Simulation summary

When thulium(III) sulfide in P1̄ is calculated with r2SCAN, the unit-cell volume (15 atoms) is 363.9 Å³.

When MoPt2-type VPt₂ in Immm is calculated with vdW-DF3-opt2, the unit-cell volume is 86.64 Å³ and the number of formula units Z is 2.

When In3Al2N2P3 in R3m is calculated with PBEsol, the unit-cell volume (hexagonal axes, Z = 3) is 572.0 Å³.

When TaRuCoTi in P4mm is calculated with PBE, the unit-cell volume is 58.61 Å³, the number of atoms in the cell is 4 and the volume per atom is 14.65 Å³.

We ran r2SCAN on ZrTa₃B₄ in Pmm2 and found that its unit-cell volume (8 atoms) is 94.02 Å³.

When molybdenum phosphide in P6̄m2 is calculated with PET-OMAD-S (machine-learned potential), the unit-cell volume is 28.15 Å³ and the number of atoms in the cell is 2.

When Y₁₁Pt₄Ga₉ in Cmmm is calculated with r2SCAN, the unit-cell volume (48 atoms) is 1062 Å³ and the volume per atom is 22.12 Å³.

When ThZr₂O₆ in C2/m is calculated with r2SCAN, the unit-cell volume (18 atoms) is 264.8 Å³.

When beta-K3AlF6 in I4/m is calculated with revTPSS, the unit-cell volume (Z = 10) is 1566 Å³ and the volume per atom is 15.66 Å³.

When NaMnSiO4 in Pnma is calculated with PBE+U, the unit-cell volume (28 atoms) is 322.8 Å³.

When In3AlSb4 in C2/c is calculated with PET-MAD-S 1.6 (machine-learned potential), the unit-cell volume is 859.5 Å³ and the number of formula units Z is 4.

We ran PBEsol on BaSr₂TaN₃ in Amm2 and found that its unit-cell volume (Z = 4) is 578.6 Å³.